Simulation summary

Task: estimate the r2SCAN result for InRhO$_3$ perovskite.
Answer: density of states effective mass for electrons 0.62 m_0, effective conduction band density of states (300 K) 1.2e+19 cm⁻³, energy separation between the two lowest conduction bands 0.25 eV, m$_h$ 2.4 m_0, density-of-states mass m$_d$* for holes 2.7 m_0 and valence-band effective DOS at 300 K 1.1e+20 cm⁻³